{"formula": "AgCuAl2Se4", "sg": "I-42m", "case": "Se interstitial (Se_{i})", "xc": "r2SCAN with HSE06 band edges", "number of unpaired electrons per defect of charge +1": 1, "number of unpaired electrons per defect of charge 0": 0.00, "number of unpaired electrons per defect of charge -1": 1, "number of unpaired electrons per defect of charge -2": 0.00}
{"formula": "B6O", "sg": "R-3m", "case": "N on O's site", "xc": "r2SCAN with HSE06 band edges", "remark": "further charges may be stable", "number of unpaired electrons per defect of charge 0": 1, "number of unpaired electrons per defect of charge -1": 0.00}
{"formula": "tricalcium tungstate", "sg": "R-3", "case": "Ca interstitial (Ca_{i})", "xc": "r2SCAN with HSE06 band edges", "remark": "further charges may be stable", "number of unpaired electrons per defect of charge +2": 0.00, "number of unpaired electrons per defect of charge +1": 1}
{"formula": "Mg2HgSe3", "sg": "Cc", "case": "Se-on-Hg antisite defect (Se_{Hg})", "xc": "r2SCAN+rVV10 with HSE06 band edges", "remark": "further charges may be stable", "number of unpaired electrons per defect of charge +2": 0.00, "number of unpaired electrons per defect of charge +1": 1, "number of unpaired electrons per defect of charge 0": 0.00, "number of unpaired electrons per defect of charge -2": 0.00}